crystal & symmetry & theory & net magnetic moment μ [μB per atom] \\
\hline
iron(III) telluride & No. 148 & DFT-LDA & 0.40 \\
Gd5Ga3 & P4/ncc & r2SCAN meta-GGA & 0.00 \\